Calculated properties

[DFT-r2SCAN] NbRuPtZn in No. 119: Bader partial charge averaged over Nb sites = 1.46 e, Bader partial charge averaged over Ru sites = -0.57 e, Bader partial charge averaged over Pt sites = -1.19 e, Bader partial charge averaged over Zn sites = 0.30 e
[DFT-r2SCAN] Mg3Pt2In in No. 227: Bader partial charge averaged over Mg sites = 1.55 e, Bader partial charge averaged over Pt sites = -2.52 e, Bader partial charge averaged over In sites = 0.40 e
[r²SCAN+rVV10] Ag2IF in Cmce: Bader partial charge averaged over Ag sites = 0.53 e, Bader partial charge averaged over I sites = -0.29 e, Bader partial charge averaged over F sites = -0.76 e
[DFT-r2SCAN] LaPdGeP in No. 129: Bader partial charge averaged over La sites = 1.70 e, Bader partial charge averaged over Pd sites = -0.50 e, Bader partial charge averaged over Ge sites = 0.17 e, Bader partial charge averaged over P sites = -1.37 e
[DFT-r2SCAN] FrAm(SeO4)2 in No. 2: Bader partial charge averaged over Fr sites = 0.94 e, Bader partial charge averaged over Am sites = 2.27 e, Bader partial charge averaged over Se sites = 2.99 e, Bader partial charge averaged over O sites = -1.15 e
[DFT-r2SCAN] PtInTeO6 in No. 102: Bader partial charge averaged over Pt sites = 1.62 e, Bader partial charge averaged over In sites = 2.02 e, Bader partial charge averaged over Te sites = 2.96 e, Bader partial charge averaged over O sites = -1.10 e
[r²SCAN+rVV10] C18H8N4O2 in No. 12: Bader partial charge averaged over C sites = 0.35 e, Bader partial charge averaged over H sites = 0.12 e, Bader partial charge averaged over O sites = -1.18 e, Bader partial charge averaged over N sites = -1.24 e
[r²SCAN+rVV10] Cs2KSbCl6 in No. 14: Bader partial charge averaged over Cs sites = 0.88 e, Bader partial charge averaged over K sites = 0.85 e, Bader partial charge averaged over Sb sites = 1.72 e, Bader partial charge averaged over Cl sites = -0.72 e
[r²SCAN+U] Ca2MnFeO5 in Pnma: Bader partial charge averaged over Ca sites = 1.59 e, Bader partial charge averaged over Mn sites = 1.82 e, Bader partial charge averaged over Fe sites = 1.74 e, Bader partial charge averaged over O sites = -1.35 e
[DFT-r2SCAN] Zr2OsPtSb2 in No. 122: Bader partial charge averaged over Zr sites = 1.67 e, Bader partial charge averaged over Os sites = -1.56 e, Bader partial charge averaged over Pt sites = -1.62 e, Bader partial charge averaged over Sb sites = -0.08 e
[DFT-r2SCAN] CoRuIr6 in P4/mmm: Bader partial charge averaged over Co sites = 0.61 e, Bader partial charge averaged over Ru sites = 0.41 e, Bader partial charge averaged over Ir sites = -0.17 e
[r²SCAN+rVV10] EuSnI4 in P2/m: Bader partial charge averaged over Eu sites = 1.46 e, Bader partial charge averaged over Sn sites = 0.97 e, Bader partial charge averaged over I sites = -0.61 e